Computed values

Compound & Space group & Functional & Result \\
\hline
2H-WSe2 & P63/mmc & r²SCAN+rVV10 & unit cell volume (Z = 2) 124.0 Å³; volume per atom 20.67 Å³ \\
tungsten hafnium oxide WHf$_{2}$O$_{6}$ & C2, No. 5 & PET-OMat-S (machine-learned potential) & unit cell volume (Z = 2) 405.1 Å³ \\